Q: What does PBEsol give for NbZrAg (space group I4mm)?
A: The conventional cell volume is 111.0 Å³ and the number of formula units Z is 2.

Q: What does r2SCAN give for In3AlAs3Bi (space group R3m)?
A: The conventional cell volume (hexagonal axes, Z = 3) is 703.1 Å³.

Q: What does r²SCAN+rVV10 give for As4CuGaSi2 (space group No. 82)?
A: The conventional cell volume (Z = 2) is 333.3 Å³.

Q: What does r²SCAN+U give for BaCuF4 (space group I4/mcm)?
A: The conventional cell volume is 392.4 Å³ and the number of atoms in the cell is 24.